DFT results

compound & space group & case & theory & remark & result \\
\hline
Mg₂La₃In & Cmmm & - & PBEsol & - & minimum optical phonon frequency ω_min at the Γ point (imaginary modes negative) 17.63 cm⁻¹; electron-phonon coupling constant λ 0.884; electron MFP at room temperature 2.123 nm \\
TiTaMoAl & Pmmm & - & HSE06 & - & minimum optical phonon frequency ω_min at the Γ point (imaginary modes negative) 141.2 cm⁻¹ \\
Lu₆AlGaN₂ & Fm3̄m & - & PET-OMat-S (machine-learned potential) & - & minimum optical phonon frequency ω_min at the Γ point (imaginary modes negative) 39.58 cm⁻¹ \\
LaCuSi & P6₃/mmc & -4.5% uniaxial deformation along [112̄0] & PET-OMat-S (machine-learned potential) & - & minimum optical phonon frequency ω_min at the Γ point (imaginary modes negative) 73.49 cm⁻¹ \\
CuZn₂GaTe₄ & I4̄2m & +0.8% (100) biaxial strain & Hartree-Fock & - & minimum optical phonon frequency ω_min at the Γ point (imaginary modes negative) 59.36 cm⁻¹ \\
LiBO₂ & C2/c & - & HSE06+D3 & - & minimum optical phonon frequency ω_min at the Γ point (imaginary modes negative) 151.6 cm⁻¹ \\
Co₂AlGe & P4/mmm & at the lattice parameters of Co₂AlSi & GAM & - & minimum optical phonon frequency ω_min at the Γ point (imaginary modes negative) 178.3 cm⁻¹ \\
YTeBr & Pmmn & +2% biaxial strain in (001), no Poisson relaxation & HSE06+D3 & - & minimum optical phonon frequency ω_min at the Γ point (imaginary modes negative) 49.57 cm⁻¹ \\
Ra₂YMoO₆ & Fm3̄m & +1.5% (001) biaxial strain & PBEsol & - & minimum optical phonon frequency ω_min at the Γ point (imaginary modes negative) 79.42 cm⁻¹ \\
NaUO₄ & R3̄m & +3.6% biaxial strain in (0001), no Poisson relaxation & PBEsol & - & minimum optical phonon frequency ω_min at the Γ point (imaginary modes negative) 90.84 cm⁻¹ \\
ScTa₅ & C2/m & - & PBEsol & - & minimum optical phonon frequency ω_min at the Γ point (imaginary modes negative) 61.10 cm⁻¹ \\
Ni₂CuIn₃ & P3̄m1 & - & HSE12s & - & minimum optical phonon frequency ω_min at the Γ point (imaginary modes negative) 77.39 cm⁻¹ \\
Y3Co7Ni2 & R-3m & - & r2SCAN & doubtful & minimum optical phonon frequency ω_min at the Γ point (imaginary modes negative) 41.47 cm⁻¹ \\
CuHg₂BS₄ & I4̄ & +0.75% uniaxial deformation along [100] & PBEsol & - & minimum optical phonon frequency ω_min at the Γ point (imaginary modes negative) 34.50 cm⁻¹ \\
Ba₂RuInO₆ & Fm3̄m & +1% (111) biaxial strain & HSE06 & not the ground state & minimum optical phonon frequency ω_min at the Γ point (imaginary modes negative) 59.94 cm⁻¹ \\
ZnO & P6₃mc & - & PET-OMat-S (machine-learned potential) & - & minimum optical phonon frequency ω_min at the Γ point (imaginary modes negative) 30.99 cm⁻¹ \\
Ta2Pt3 & I4/mmm & - & PET-OMat-S (machine-learned potential) & - & minimum optical phonon frequency ω_min at the Γ point (imaginary modes negative) 23.86 cm⁻¹ \\
In₃Al₂N₄As & R3m & -2% (101̄0) biaxial strain & r2SCAN & - & minimum optical phonon frequency ω_min at the Γ point (imaginary modes negative) 42.06 cm⁻¹ \\
Cu₄Ni₂Sn₃Sb₃ & R32 & +1% (112̄0) biaxial strain & PBEsol & - & minimum optical phonon frequency ω_min at the Γ point (imaginary modes negative) 76.95 cm⁻¹ \\
KIrS₂ & R3̄m & - & optB88-vdW & - & minimum optical phonon frequency ω_min at the Γ point (imaginary modes negative) 112.9 cm⁻¹ \\
Ta₅Mo & Cmmm & - & PET-OMAD-S (machine-learned potential) & - & minimum optical phonon frequency ω_min at the Γ point (imaginary modes negative) 77.45 cm⁻¹ \\
Mg₂Si & P6̄2m & - & PBEsol & - & minimum optical phonon frequency ω_min at the Γ point (imaginary modes negative) 129.8 cm⁻¹ \\
TaPd₅ & Cmmm & - & HSE06 & - & minimum optical phonon frequency ω_min at the Γ point (imaginary modes negative) 90.11 cm⁻¹ \\
AcHgO₆I & P312 & +3% biaxial strain in (0001), no Poisson relaxation & r2SCAN+D3(BJ) & - & minimum optical phonon frequency ω_min at the Γ point (imaginary modes negative) 38.55 cm⁻¹; mean clamped-ion dielectric constant 3.904; isotropically averaged refractive index n(λ → ∞) 1.976 \\